Calculated properties

| formula | space group | functional | result |
|---|---|---|---|
| Sr3SbO6 | R-3, No. 148 | r²SCAN | unit cell volume (hexagonal axes, Z = 6) 996.0 Å³ |
| Ir2BaP2 | I4/mmm, No. 139 | rev-vdW-DF2 | conventional cell volume (10 atoms) 198.2 Å³ |
| CuFeF4 | P21/c | r2SCAN+U | unit cell volume 131.3 Å³; number of formula units Z 2 |
| Ge6SSe2Te3 | C2, No. 5 | MACE-MPA-0 (machine-learned potential) | unit cell volume (Z = 2) 612.5 Å³ |